YAlO3 in Pnma; HSE06; computed E_gap 7.36 eV
Rb5Te3 in I4/m; r²SCAN+rVV10; computed E_gap 0.55 eV